| Compound | Theory | Elastic stiffness C44 [GPa] | Elastic stiffness C55 [GPa] | Elastic stiffness C66 [GPa] |
|---|---|---|---|---|
| perovskite NbCaO₃ | r2SCAN | 64.5 | 111 | 76.1 |